First-principles data

Sc5S6 [C2/m] | r2SCAN | heat of formation: -2.2 eV atom⁻¹
NbMoB2 [#38] | OFR2 | heat of formation: -0.7 eV atom⁻¹
In2Ga2BN5 [#160] | PET-OMAD-S (machine-learned potential) | heat of formation: -0.2 eV atom⁻¹
Ca7MgC16 [#69] | PBEsol | heat of formation: 0.2 eV atom⁻¹
TaMo3 [Pm-3n] | r2SCAN | heat of formation: 0.1 eV atom⁻¹
Ra2LuAsO6 [Fm-3m] | r2SCAN | heat of formation: -2.7 eV atom⁻¹
BaBi2SnS6 [#146] | r²SCAN+rVV10 | heat of formation: -0.8 eV atom⁻¹
AgRa2ReS2O4 [#139] | PBEsol | heat of formation: -1.5 eV atom⁻¹
Mg2Ni2In [#15] | r2SCAN | heat of formation: -0.1 eV atom⁻¹
Cs2Ag2HfSe4 [#21] | r²SCAN+rVV10 (remark: doubtful: it includes the strain energy of another functional's geometry) | heat of formation: -1.2 eV atom⁻¹
Ba3AmTa2O9 [P-3m1] | r2SCAN | heat of formation: -3.2 eV atom⁻¹
hexagonal nickel(II) telluride | r2SCAN | heat of formation: -0.2 eV atom⁻¹; vs measured: formation enthalpy -38 kJ/mol (298 K)
Zr12Co5Bi [#71] | r2SCAN | heat of formation: -0.2 eV atom⁻¹
CaLaMgTaO6 [#7] | r2SCAN | heat of formation: -3.4 eV atom⁻¹
BaTa3Zn5 [P-3m1] | r2SCAN | heat of formation: -0.1 eV atom⁻¹
Ti2Co3Al2 [#160] | SevenNet-l3i5 (machine-learned potential) | heat of formation: -0.3 eV atom⁻¹
CaYB12 [#225] | r2SCAN | heat of formation: -0.5 eV atom⁻¹
Pd2NiGe4 [R-3m] | optPBE-vdW (remark: doubtful: it includes the strain energy of another functional's geometry) | heat of formation: -0.2 eV atom⁻¹
1T-chromium disulfide | r²SCAN+rVV10 | heat of formation: -0.8 eV atom⁻¹
CaC2 [I4/mmm] | BEEF-vdW, with its ensemble's spread | heat of formation: -0.1 eV atom⁻¹; vs measured: formation enthalpy -59.8 kJ/mol (C11, 298 K)
Ba2MgPd4Ge3 [#115] | r2SCAN | heat of formation: -0.7 eV atom⁻¹
ZnCdTe2 [Cm] | PBEsol | heat of formation: -0.4 eV atom⁻¹
cubic calcium stannate | r2SCAN | heat of formation: -2.3 eV atom⁻¹
TlCuAsO4 [#15] | r2SCAN | heat of formation: -1.1 eV atom⁻¹
K2WO4 (potassium tungstate) [#12] | PBE | heat of formation: -2.2 eV atom⁻¹; vs measured: formation enthalpy -1510.3 kJ/mol
Sr2CaUAs4 [P2/m] | r²SCAN+rVV10 | heat of formation: -1.2 eV atom⁻¹
Ti2PdC [R3m] | r2SCAN | heat of formation: -0.7 eV atom⁻¹
sursassite (Mn2Al3Si3O11(OH)3) | r2SCAN | heat of formation: -2.6 eV atom⁻¹
Zr3PtAl3Si2 [#189] | r2SCAN | heat of formation: -0.9 eV atom⁻¹
NbMn4Ga [#216] | r2SCAN | heat of formation: 0.0 eV atom⁻¹
CsMnRhAs2 [#119] | r2SCAN | heat of formation: -0.6 eV atom⁻¹
Ge2Se3 [#166] | HSE06 (remark: doubtful: it includes the strain energy of another functional's geometry) | heat of formation: -0.1 eV atom⁻¹